Al5NP4 in I-4 / PET-OMAD-S (machine-learned potential) / unit cell volume: 357.4 Å³ / number of formula units Z: 2
intermetallic Mg$_{2}$NiCu in P4/mmm, no. 123 / r²SCAN+rVV10 / unit cell volume: 57.15 Å³ / number of formula units Z: 1